[DFT (r2SCAN)] FeN2 (Pnnm): mass density = 5.77 g cm⁻³
[r2SCAN+rVV10] WO2F2 (Pmc21) (remark: elastically unstable): mass density = 4.39 g cm⁻³
[DFT (r2SCAN)] Cs4KSnWO3F9 (Pm): mass density = 4.72 g cm⁻³, energy relative to competing phases = 21 meV/atom, E_coh per atom = 4.52 eV per atom
[r2SCAN+rVV10] MoAs2Te2 (P3m1): mass density = 6.42 g cm⁻³, energy relative to competing phases = 13 meV/atom, E_coh per atom = 3.58 eV per atom